Simulation summary

When Bi2FeW (P-3m1) is calculated with r2SCAN+rVV10 (remark: the magnetic order is undecided), the total spin moment is 2.69 μB per formula unit.
When Cu4Ni3Mo (P-4m2) is calculated with r²SCAN (remark: another spin order may be lower), the total spin moment is 1.94 μB per formula unit.
When InSr2 (Cmcm) is calculated with r²SCAN, the total spin moment is 0.22 μB per formula unit.
We ran r²SCAN on Pt5Mn2Li (Cmmm) and found that its total spin moment is 0.00 μB per formula unit.
We ran r2SCAN+rVV10 on Be12Mn (I4/mmm) and found that its total spin moment is 2.03 μB per formula unit.
We ran r2SCAN+U on MnTeO4 (I4_1md) (remark: the magnetic order is undecided) and found that its total spin moment is 4.61 μB per formula unit.
When MgHf3B8 (Pmmm) is calculated with r²SCAN, the total spin moment is 0.00 μB per formula unit.
We ran r2SCAN+rVV10 on Al8Sb2Te9 (P21) and found that its total spin moment is 0.00 μB per formula unit.
When europium hexaboride (EuB6) (Pm-3m) is calculated with PBE+D3, the total spin moment is 6.82 μB per formula unit.
We ran HSE on MnS (P42/mnm) (remark: not the ground state) and found that its total spin moment is 5.0 μB per formula unit.
When Al5As3S3 (Pmm2) is calculated with r2SCAN+rVV10, the total spin moment is 0.00 μB per formula unit.
We ran PBEsol+SOC on Ni2Mn (I4_1/amd) and found that its total spin moment is 4.23 μB per formula unit.
We ran r²SCAN on BeCo2ScB2 (P6/mmm) and found that its total spin moment is 0.00 μB per formula unit.
When WTl3O3F3 (R3) is calculated with r2SCAN+rVV10, the total spin moment is 0.00 μB per formula unit.
We ran r2SCAN+rVV10 on MgBaTe2 (Pnma) and found that its total spin moment is 0.00 μB per formula unit.
When Ru2MoB (Cmcm) is calculated with r²SCAN, the total spin moment is 0.00 μB per formula unit.
When Al2Pd3La (P6/mmm) is calculated with r²SCAN, the total spin moment is 0.00 μB per formula unit.
We ran r²SCAN on In3Ti2Hf3 (P6_3/mcm) and found that its total spin moment is 0.00 μB per formula unit.
When iron monosilicide (FeSi) (C2/m) is calculated with r²SCAN, the total spin moment is 0.00 μB per formula unit.
We ran r²SCAN on NaBa2VO4(O2) (I4/mcm) and found that its total spin moment is 0.00 μB per formula unit.
We ran r2SCAN+U+rVV10 on Mn2Li3Br8 (C2/m) and found that its total spin moment is 9.00 μB per formula unit.
When AgTi (Imma) is calculated with GGA-PBEsol, the total spin moment is 0.39 μB per formula unit.
When Pb2AsI (R-3m) is calculated with r2SCAN+rVV10, the total spin moment is 0.00 μB per formula unit.
We ran HSE on Ti3Si (Fm-3m) (remark: another spin order may be lower) and found that its total spin moment is 1.92 μB per formula unit.